Simulation summary

Formula, Symmetry, Theory, Result
AgCo3CrSe5, R3m, DFT-r2SCAN, "volume of the conventional unit cell (hexagonal axes, Z = 3) 639.0 Å³"
MgSc2Pt2, Immm, revTPSS, unit cell volume (10 atoms) 186.6 Å³; volume per atom 18.66 Å³